Calculated properties

CdSbP [C2], +1.5% uniaxial strain along [100], other dimensions held / GGA-PBEsol / lowest optical phonon at the zone centre (negative if imaginary): 46.13 cm⁻¹
Ir3Ga2Al [P4/mmm, no. 123], +1.5% biaxial strain in the (001) plane / SevenNet-0 (machine-learned potential) / lowest optical phonon at the zone centre (negative if imaginary): 39.45 cm⁻¹
Hf2PtAl3 [Cmmm, no. 65], on the lattice of Ti2PtAl3 / r2SCAN meta-GGA / lowest optical phonon at the zone centre (negative if imaginary): 116.1 cm⁻¹
MgGa2Te4 [I-4, no. 82] / GGA-PBEsol / lowest optical phonon at the zone centre (negative if imaginary): 53.77 cm⁻¹ / mean electronic relative permittivity: 9.282 / mean lattice thermal conductivity at 300 K: 2.733 W/(m K) / lattice thermal conductivity across the c axis at 300 K: 2.391 W/(m K) / lattice thermal conductivity along the c axis at 300 K: 3.416 W/(m K) / mean lattice thermal conductivity at 300 K with a single isotope of each element: 2.780 W/(m K)
ZrTaSnS6 [P3m1, no. 156] / rVV10 / lowest optical phonon at the zone centre (negative if imaginary): 23.37 cm⁻¹
ZrV3C4 [Pmm2, no. 25], on the lattice of TiV3C4 / GGA-PBEsol / lowest optical phonon at the zone centre (negative if imaginary): 92.96 cm⁻¹
MgZnHg4Se4Te2 [Cm, no. 8], at 8 GPa / r2SCAN meta-GGA / lowest optical phonon at the zone centre (negative if imaginary): 18.69 cm⁻¹
Pb5SnS4Se2 [P-3m1, no. 164], +2.4% biaxial strain in the (11-20) plane / SevenNet-l3i5 (machine-learned potential) / lowest optical phonon at the zone centre (negative if imaginary): -71.09 cm⁻¹
ScTe [P63/mmc], at 3 GPa / r2SCAN meta-GGA / lowest optical phonon at the zone centre (negative if imaginary): 80.41 cm⁻¹
InGa2P2Bi [Cm, no. 8] / PET-OMAD-S (machine-learned potential) / lowest optical phonon at the zone centre (negative if imaginary): 49.70 cm⁻¹
Cd4Zn2Se5Te [P3m1, no. 156], at 0.5 GPa / Stillinger-Weber (force field) / lowest optical phonon at the zone centre (negative if imaginary): 31.08 cm⁻¹
AlSc3Ru2 [P4/mmm, no. 123] / GGA-PBEsol / lowest optical phonon at the zone centre (negative if imaginary): 110.4 cm⁻¹ / resistivity from phonons at 300 K (in the basal plane): 8.270 μΩ cm / resistivity from phonons at 300 K (along c): 13.83 μΩ cm / electron-phonon coupling constant λ: 0.243 / electrons' mean free path at 300 K: 13.66 nm